DFT results

hexagonal ScHf3N4 (space group P6_3/mmc)
functional: r2SCAN
unit cell volume: 184.6 Å³
number of formula units Z: 2

tetragonal CaAg6Si2 (space group P4/mmm)
functional: PBEsol
cell volume: 159.8 Å³
number of formula units Z: 1

CdInCrO4 (space group Imma)
functional: r2SCAN+U
unit cell volume (Z = 4): 353.9 Å³

rhombohedral Na3Sc3PuS8 (space group R-3m)
functional: r2SCAN
unit-cell volume (hexagonal axes, 45 atoms): 991.4 Å³

Fe2CoPd3Ni2 (space group R3m)
functional: PET-OMat-S (machine-learned potential)
cell volume V (hexagonal axes, Z = 3): 311.1 Å³
volume per atom: 12.96 Å³

hexagonal CsMnF4 (space group P-62m)
functional: r2SCAN+U
cell volume: 314.3 Å³
number of formula units Z: 3

orthorhombic CuAgGa4As2S4 (space group C222)
functional: r2SCAN+D4+SOC
cell volume V: 496.6 Å³
number of formula units Z: 2

L12 CoNi3
functional: r2SCAN
unit cell volume: 42.60 Å³
number of formula units Z: 1